| compound | space group | method | conventional cell volume (8 atoms) [Å³] | volume per atom [Å³] |
|---|---|---|---|---|
| Li2ThGeSe4 | P2/m | LDA | 176.9 | 22.12 |